MoNi₇ (Fm3̄m), (001) biaxial strain, ε = -1.5%
functional: r2SCAN
near-Fermi-level density of states (DOS, window half-width ≈ 0.2 eV): 1.031 states/eV per atom
electron spin polarization in an energy window around EF: -32.72 %
largest atomic spin magnetic moment: 0.899 Bohr magnetons
total energy per atom referenced to zero strain: 4.221 meV atom⁻¹
mean biaxial stress (tension positive): -4.113 GPa